Computed values

Q: What does GGA-PBE give for Ba<sub>2</sub>TaO<sub>3</sub>N (space group P4/nmm)?
A: The unit cell volume is 232.7 Å³, the number of formula units Z is 2 and the volume per atom is 16.62 Å³.

Q: What does GGA-PBEsol give for CuScSeTe (space group R3m)?
A: The volume of the unit cell (hexagonal axes) is 314.2 Å³ and the number of atoms in the cell is 12.

Q: What does r2SCAN+rVV10 give for W<sub>2</sub>Sn<sub>3</sub>S<sub>3</sub>Se<sub>7</sub> (space group P3m1)?
A: The unit cell volume (15 atoms) is 347.1 Å³ and the volume per atom is 23.14 Å³.

Q: What does GFN1-xTB (tight binding) give for Ga<sub>3</sub>BP<sub>4</sub> (space group R3m)?
A: The unit-cell volume (hexagonal axes, 24 atoms) is 478.9 Å³.

Task: estimate the rev-vdW-DF2 result for Mn<sub>2</sub>SeTe (space group P4mm).
Answer: conventional cell volume 80.27 Å³ and number of formula units Z 1

Q: What does HSE06 give for CaAl<sub>2</sub>Ga<sub>4</sub> (space group I4/mmm)?
A: The unit cell volume is 268.5 Å³ and the number of formula units Z is 2.

Task: estimate the vdW-DF-cx result for TiNb<sub>2</sub>S<sub>6</sub> (space group P-3m1).
Answer: volume of the conventional unit cell 165.2 Å³ and number of atoms in the cell 9

Task: estimate the GGA-PBE result for LaZnSbO (space group P4/nmm).
Answer: volume of the conventional unit cell 174.1 Å³ and number of formula units Z 2